Compound & Symmetry & Functional & Average Bader volume of Co [Å³] & Average Bader volume of C [Å³] & Average Bader volume of N [Å³] & Average Bader volume of H [Å³] \\
\hline
C$_{12}$H$_{10}$CoN$_8$ & P-1 & r2SCAN+rVV10 & 9.5 & 10.6 & 13.2 & 5.9 \\